hybrid DFT (HSE06) gives MgAs2O6 [P42/mnm] a magnetic moment of 0.00 μB/formula unit.
hybrid DFT (HSE06) predicts that LaCr2P2 [No. 139] (remark: other calculations of this phase find no net moment) has a magnetic moment per formula unit of 5.16 μB.
rSCAN predicts that MnCr2PbSe6 [No. 146] (remark: another spin order may be lower) has a net moment of 9.03 μB/formula unit.
TASK gives Mn2TaNbO8 [P2] (remark: another spin order may be lower) a magnetic moment per formula unit of 8.00 μB.
DFT (r2SCAN) predicts that PdTl2In [No. 64] has a net moment per formula unit of 0.00 μB.
DFT-PBEsol predicts that TiMn2Si [No. 225] has a magnetic moment of 1.96 μB/formula unit.
r²SCAN+U gives Ca2MnCr2VO8 [Pc] a net magnetic moment of 0.00 μB/formula unit.
hybrid DFT (HSE06) predicts that SrNiO2 [No. 63] has a total magnetic moment of 0.00 μB/formula unit.